Computed values

Q: What does r²SCAN+rVV10 give for CsAg$_{2}$I$_{3}$ in P$\bar{4}$m2, #115?
A: The volume of the unit cell is 230.2 Å³ and the number of atoms in the cell is 6.